DFT (r2SCAN) run on ZnSr₂O₃ [No. 15] finished: ε∞ = 3.69, ionic dielectric constant ε_ion = 11.3, refr. index = 1.92, refractive index anisotropy (Δn) = 0.045, reflectance in the transparent region below the gap = 0.099, electronic polarizability αe = 10.2 Å³ per formula unit